Calculated properties

We ran r2SCAN, with independent particles on Ca₃PrGe₄ (Pmm2) (gap: HSE06, wavelength: 365, period: 100, width: 30, height: 150) and found that its refractive index n of the film at 365 nm is 2.92 and its extinction coefficient k of the film at 365 nm is 2.59.
We ran HSE06 hybrid DFT on BaZnSb₂ (P4/nmm) (remark: doubtful: it includes the strain energy of another functional's geometry) and found that its formation enthalpy is -0.72 eV atom⁻¹.